crystal, space group, functional, remark, E_C − E_F at the n-type dopability limit [eV]
PSScSe3, "P-1, #2", r2SCAN+rVV10 with HSE06 band edges, -, 0.01
BaSb2F12, P-1, r2SCAN+rVV10 with HSE06 band edges, only lower bounds, 1.36